| formula | symmetry | case | method | remark | result | experimental value |
|---|---|---|---|---|---|---|
| Pu2C3-type thorium sesquicarbide | - | - | r2SCAN | - | density 10.56 g/cc; E_coh 7.32 eV per atom; density of states at the Fermi level 0.37 per eV per atom | - |
| BaGeTeO6 | P312, No. 149 | - | r2SCAN+rVV10 | - | density 5.51 g/cc; signed distance to the hull of all other phases (positive above) -51 meV per atom; E_coh 4.90 eV per atom | - |
| Fe2Ni5Pd5 intermetallic | Pmmm, No. 47 | 1 + 1 superlattice | r2SCAN | - | density 10.16 g/cc; average nearest-neighbor distance 2.566 angstrom; lattice parameter along the a axis 3.605 angstrom; unit-cell edge length b 3.787 angstrom; unit-cell edge length c 11.22 angstrom; mean nearest-neighbour (NN) distance of nickel for a coordination number of 12 2.621 angstrom | - |
| La2RhIrGa4 intermetallic | Amm2, No. 38 | - | r2SCAN | elastically unstable | density 8.73 g/cc | - |
| W5SbO20N | C2, No. 5 | - | r2SCAN+U | - | density 6.44 g/cc | - |
| Cs3SrCu2S7C7N7 | I-42m, No. 121 | - | r2SCAN | - | density 2.89 g/cc | Cs3SrCu2S7C7N7 (tetragonal): density = 2.882 g/cm³ (single crystal) |
| a-(TiO2)0.571(Ta2O5)0.149(Nb2O5)0.042(TeO2)0.238 | - | - | r2SCAN+rVV10 | a learned potential made the glass | density 5.39 g/cc | - |
| GeSiO3 | R-3, No. 148 | - | r2SCAN | - | density 3.916 g/cc; average nearest-neighbor distance 1.810 angstrom; lattice parameter along the a axis 4.619 angstrom; mean distance d_avg of the 3 nearest atoms from the Ge site 1.965 angstrom | - |
| strontium silver copper selenide SrAgCuSe2 | C2/m, No. 12 | - | r2SCAN | elastically unstable | density 6.09 g/cc | - |
| β-silicon nitride | P63/m, No. 176 | - | r2SCAN | - | density 3.20 g/cc; signed distance to the hull of all other phases (positive above) -500 meV per atom; E_coh 6.02 eV per atom | density = 3.19 g/cm³ (β, hexagonal, theoretical density); Si3N4 (α, P31c): cohesive energy = 3993.2 kJ/mol, or 5.9124 eV per atom |
| In2Mg4CaSrO2 | P4/mmm, No. 123 | 1 + 1 superlattice | r2SCAN | - | density 4.130 g/cc; average nearest-neighbor distance 2.464 angstrom; lattice parameter along the a axis 4.477 angstrom; unit-cell edge length c 9.761 angstrom; mean nearest-neighbour (NN) distance of calcium for a coordination number of 2 2.348 angstrom; mean nearest-neighbour (NN) distance of strontium for a coordination number of 2 2.533 angstrom | - |
| BaGe2Sn3 | P6/mmm | - | r2SCAN | - | density 6.228 g/cc; average nearest-neighbor distance 3.122 angstrom; lattice parameter along the a axis 6.474 angstrom; unit-cell edge length c 4.691 angstrom; mean distance d_avg of the 6 nearest atoms from the Ge site 2.999 angstrom | - |
| orthorhombic barium chloride | - | - | r2SCAN | - | density 3.89 g/cc; signed distance to the hull of all other phases (positive above) -2870 meV per atom; E_coh 4.47 eV per atom | density = 3.9 g/cm³ (given as relative density), cohesive energy = 312 kcal/mol |
| Ir (iridium) | - | - | r2SCAN | - | density 22.47 g/cc; signed distance to the hull of all other phases (positive above) 0 meV per atom; E_coh 7.12 eV per atom; density of states at the Fermi level 0.87 per eV per atom | density = 22420 kg/m³ (at STP), cohesive energy = 6.93 eV per atom |
| lithium silver gallium telluride LiAgGa2Te4 | I-42m, No. 121 | - | r2SCAN+rVV10 | - | density 5.38 g/cc; signed distance to the hull of all other phases (positive above) 26 meV per atom; E_coh 3.09 eV per atom | - |
| MnFeSe2I | I-42d | - | r2SCAN+rVV10 | - | density 4.83 g/cc; signed distance to the hull of all other phases (positive above) 89 meV per atom; E_coh 3.58 eV per atom | - |
| Mg3Ga2Al3 intermetallic | P63/mmc, No. 194 | - | r2SCAN | - | density 3.16 g/cc | - |
| SnSe2 (tin diselenide) | R-3m, No. 166 | - | rVV10 | - | density 5.554 g/cc; average nearest-neighbor distance 2.780 angstrom; lattice parameter along the a axis 3.925 angstrom; unit-cell edge length c 18.60 angstrom; mean distance d_avg of the 6 nearest atoms from the Sn site 2.780 angstrom | SnSe2 (trigonal, P-3m1): density = 6.01 g/cm³ |
| ThZr2Fe9 intermetallic | R-3m, No. 166 | - | r2SCAN | - | density 8.46 g/cc; signed distance to the hull of all other phases (positive above) 4 meV per atom; E_coh 5.05 eV per atom; density of states at the Fermi level 0.54 per eV per atom | - |
| a-Ge48Te34Se18 (at.%) | - | - | r2SCAN+rVV10 | a learned potential made the glass | density 5.243 g/cc; Young modulus 27.570 GPa; average coordination number 2.933; bond length (mean) 2.631 angstrom; ΔE_form -0.004 eV per atom | - |
| RhBF6 | P-1, No. 2 | - | r2SCAN | - | density 3.87 g/cc; signed distance to the hull of all other phases (positive above) 19 meV per atom; E_coh 4.50 eV per atom | - |
| Zr3Zn intermetallic | Pm-3m, No. 221 | - | r2SCAN+rVV10 | - | density 6.95 g/cc; signed distance to the hull of all other phases (positive above) 34 meV per atom; E_coh 5.03 eV per atom; density of states at the Fermi level 0.72 per eV per atom | - |
| La2Th3 intermetallic | R-3m, No. 166 | - | r2SCAN+rVV10 | - | density 9.83 g/cc; signed distance to the hull of all other phases (positive above) 38 meV per atom; E_coh 5.47 eV per atom; density of states at the Fermi level 1.34 per eV per atom | - |
| titanium niobium phosphide Ti3NbP5 | C2/c, No. 15 | - | r2SCAN+rVV10 | - | density 4.28 g/cc; signed distance to the hull of all other phases (positive above) 168 meV per atom; E_coh 5.35 eV per atom; density of states at the Fermi level 0.49 per eV per atom | - |